Calculated properties

| Compound | Symmetry | Case | Functional | Remark | Result |
|---|---|---|---|---|---|
| LiYO2 | P4/nmm | on the lattice of LiBiO2 | HSE06+D3 | - | threshold energy for strong absorption (10 per micrometer) 6.268 eV; optical reflectivity at a wavelength of 589 nm 8.458 %; RI at 589 nm 1.820; imaginary refractive index (589 nm) 0.000; RI at 193 nm 2.303; imaginary refractive index (193 nm) 0.194 |
| Y6PdP2Se3 | C2/m | - | DFT-r2SCAN | - | Im ε_inter at ħω = 3 eV 5.9; Im ε_inter at ħω = 5 eV 7.6 |
| Ca2PdGa3 | Fmmm | - | PET-OMat-S (machine-learned potential) | - | E_f -0.59 eV per atom |
| PdInSn | P42/mmc | (101) surface plane | DFT-r2SCAN | - | electron work function 4.27 eV |
| WNi6Rh | I4/mmm | - | DFT-r2SCAN | - | unscreened intraband plasma energy 3.46 eV; plasmonic quality factor −ε1/ε2 at 633 nm 0.24; solar absorptance of an opaque sample 32 %; visible light transmittance of a 10 nm film 13 %; hyperbolic bandwidth 0.00 eV; average interband contribution to Im(ε) in the 800–2500 nm range 65 |
| NbGa3 | I4/mmm | +1.6% uniaxial strain along [001] | DFT-r2SCAN | - | lowest optical phonon frequency at Γ (imaginary shown as negative) 77.91 cm⁻¹ |
| Mg2CdTe3 | Cc | - | r²SCAN+rVV10 | - | bulk modulus 40 GPa |
| CaZnBr2 | R-3m | - | DFT-r2SCAN | - | ρ 2.605 g/cc; mean NN distance 3.157 Å; cell parameter a 4.207 Å; length of lattice vector c 33.08 Å; average of the 8 shortest interatomic distances from the Zn site 4.140 Å |
| ZnS(110) [F-43m]/Ge2Sb2Te5(0001) [P-3m1] | - | - | r²SCAN+rVV10 | - | work of interfacial separation 0.27 J m-2; shortest interfacial contact distance 3.43 Å; interface dipole 0.27 eV |
| Ba2ZrTe4 | P21/m | - | r²SCAN+rVV10 | - | number of electrons in occupied 5p states per Ba atom 6.0; centre of gravity of the occupied Ba 5p states with respect to the top of the valence band -13.12 eV; number of electrons in occupied 4d states per Zr atom 2.9; number of electrons in occupied 5s states per Te atom 1.8; centre of gravity of the occupied Te 5s states with respect to the top of the valence band -9.99 eV; number of electrons in occupied 5p states per Te atom 4.9 |
| EuSnF7 | P21/c | - | DFT-r2SCAN | - | local magnetic moment on Eu 5.87 Bohr magnetons |
| CaGeF6 | R-3 | CB electrons | r²SCAN+SOC | - | peak relaxation-time-normalized power factor at 300 K 3.4 ×10¹⁰ W/(m K² s); peak relaxation-time-normalized power factor at 600 K 9.3 ×10¹⁰ W/(m K² s); peak relaxation-time-normalized power factor at 900 K 16 ×10¹⁰ W/(m K² s) |
| double perovskite Ba2NiMoO6 | Fm-3m | - | spin-polarised G0W0 from HSE06 | - | HSE06+G0W0 offset of the lowest empty d level above the conduction band minimum 0.00 eV |
| Ir3Fe3Cu2 | Cmmm | -1.2% biaxial strain in the (001) plane | DFT-PBEsol | - | calculated energy gap 0.00 eV |
| CuAlS2(101) [I-42d]/BaSrTi2O6(100) [I4mm] [perovskite (110)] junction | - | - | r²SCAN+rVV10 with HSE06 band edges | - | valence band discontinuity ΔEv (positive if higher in CuAlS2) 2.38 eV; conduction band discontinuity ΔEc (positive if higher in CuAlS2) 2.21 eV |
| NiRhIr | I4mm | - | DFT-r2SCAN | - | number of electrons in occupied 3d states per Ni atom 8.7; barycentre of the filled part of the Ni 3d band referenced to the Fermi energy -1.97 eV; number of electrons in occupied 4d states per Rh atom 8.2; barycentre of the filled part of the Rh 4d band referenced to the Fermi energy -3.19 eV; number of electrons in occupied 5d states per Ir atom 7.9; barycentre of the filled part of the Ir 5d band referenced to the Fermi energy -3.82 eV |
| MgHg2Cd2Te5 | I-4m2 | at 300 K | r²SCAN+rVV10 | - | wavenumber below which modes carry 50% of the heat in a polycrystal with 100 nm grains 43 cm⁻¹; wavenumber below which modes carry 90% of the heat in a polycrystal with 100 nm grains 81 cm⁻¹ |
| KNb3O8 | Cmcm | self-trapped hole (STH) | DFT-r2SCAN | - | trapping energy 0.75 eV; Et − Ev 1.91 eV; structural distortion energy ΔE_dist 1.16 eV; hopping activation energy Ea 0.21 eV |
| ZrF4 | P21/c | - | DFT-r2SCAN | - | a-axis CTE at 300 K 2.2 ×10⁻⁶ K⁻¹; αb (300 K) 8.0 ×10⁻⁶ K⁻¹; c-axis CTE at 300 K 9.3 ×10⁻⁶ K⁻¹ |
| Sc2Zr3TaN6 | C2/m | - | DFT-r2SCAN | - | Vzz(Sc) -0.41 ×10²¹ V/m²; EFG asymmetry parameter η at the Sc site 0.63; magnitude of CQ(Sc) 2.17 MHz; max. NQR freq. (Sc) 0.445 MHz; Vzz(Ta) 4.71 ×10²¹ V/m²; EFG asymmetry parameter η at the Ta site 0.46 |
| AlTaO4 | I41md | interstitial Al (Al_i), in the growth that favours it most | r²SCAN with HSE06 band edges | further charges may be stable | formation energy (charge +3, Fermi level at VBM) -7.91 eV; formation energy (charge +2, Fermi level at VBM) -4.42 eV |
| LuInF6 | Fm-3m | - | DFT-r2SCAN | - | number of electrons in occupied 5p states per In atom 0.5; centre of gravity of the occupied In 5p states with respect to the top of the valence band -3.21 eV; number of electrons in occupied 2p states per F atom 5.6; centre of gravity of the occupied F 2p states with respect to the top of the valence band -1.99 eV |
| Sr2Au6Si | Fm-3m | - | DFT-r2SCAN | - | number of electrons in occupied 5d states per Au atom 9.8; barycentre of the filled part of the Au 5d band referenced to the Fermi energy -4.72 eV; number of electrons in occupied 3p states per Si atom 3.2; barycentre of the filled part of the Si 3p band referenced to the Fermi energy -4.33 eV |
| Ir3Si5 | P21/c | Ir vacancy (V_Ir), site 4e at 0.05 0.25 0.26 | DFT-HSE06 | - | acceptor ionization energy (0/−) 0.01 eV; (0/−) charge transition level below the CBM 1.49 eV; (−/3−) charge transition level above the VBM 1.15 eV; (−/3−) charge transition level below the CBM 0.35 eV |
| Ba2Se3 | C2/m | - | DFT-HSE06 | - | calculated energy gap 2.07 eV |
| Ba3Au2In3 | Cmcm | - | DFT-r2SCAN | - | E_f -0.65 eV per atom |
| MnFe3 | P63/mmc | - | SevenNet-l3i5 (machine-learned potential) | - | lowest optical phonon frequency at Γ (imaginary shown as negative) 123.2 cm⁻¹ |
| BaAl2Te4 | Cccm | CB electrons | HSE06+SOC | - | Seebeck coefficient (1e+18 cm⁻³ doping, 900 K) -492 μV/K; Seebeck coefficient (1e+19 cm⁻³ doping, 900 K) -297 μV/K; Seebeck coefficient (1e+20 cm⁻³ doping, 900 K) -127 μV/K |
| HfZrS2Se2 | Cm | - | r²SCAN+rVV10 | - | V/N 24.0 Å3/atom |
| ScMnFeC2 | I-4m2 | - | DFT-r2SCAN | - | ρ 5.86 g/cc |
| Sc3Ni4Sn2Si2 | Immm | - | DFT-r2SCAN | - | elastic modulus c11 212 GPa; elastic modulus c12 91.1 GPa; elastic modulus c13 73.4 GPa; elastic modulus c22 254 GPa; elastic modulus c23 52.4 GPa; elastic modulus c33 230 GPa |
| Pd9In2Sn | P4/mmm | - | DFT-r2SCAN | - | Vzz(In) 0.39 ×10²¹ V/m²; EFG asymmetry parameter η at the In site 0.00; magnitude of CQ(In) 7.26 MHz; max. NQR freq. (In) 1.21 MHz; Vzz(Sn) -0.69 ×10²¹ V/m²; EFG asymmetry parameter η at the Sn site 0.00 |